Simulation summary

crystal, space group, theory, remark, result
rhombohedral LiAl₂BiO₆, R3, PBEsol, -, "unit-cell volume (hexagonal axes, Z = 3) 299.7 Å³"
tetragonal Cs₂SnF₄I₂, I4/mmm, r²SCAN, -, unit-cell volume 534.4 Å³; number of atoms in the cell 18
Ba4TeO3, Pm-3m, r²SCAN, -, unit-cell volume 230.3 Å³; number of atoms in the cell 8; volume per atom 28.79 Å³
monoclinic Sn₅Ge₄Si₃, Cm, N12, -, unit-cell volume 636.2 Å³; number of formula units Z 2
Fe3Te3O9(TeO3), P21/c, r²SCAN+U, -, unit-cell volume 1027 Å³; number of formula units Z 4; volume per atom 13.51 Å³
rhombohedral Mg₂Ni₃P, R3̄m, r²SCAN, -, "unit-cell volume (hexagonal axes, Z = 3) 226.8 Å³"
AlB2-type ScB2, P6/mmm, PBEsol, -, unit-cell volume (Z = 1) 29.57 Å³; volume per atom 9.856 Å³
monoclinic Au₄Mg₂SiGeS₆Se₂, Cm, SG4, doubtful: it relaxed to a cell whose proportions differ from the given one's by over 8%, unit-cell volume 684.3 Å³; number of formula units Z 2; volume per atom 21.38 Å³
rhombohedral Ga₄PAs₂Sb, R3m, MS0, -, "unit-cell volume (hexagonal axes, 24 atoms) 570.2 Å³"
rhombohedral CSe₂, R3̄c, r²SCAN+rVV10, -, unit-cell volume (hexagonal axes) 2083 Å³; number of formula units Z 24
orthorhombic Pb₄SSe₂Te, Cmmm, HSE06, -, unit-cell volume 477.9 Å³; number of formula units Z 2; volume per atom 29.87 Å³
orthorhombic Na₂CuF₅, Imm2, r²SCAN, -, unit-cell volume 234.1 Å³; number of formula units Z 2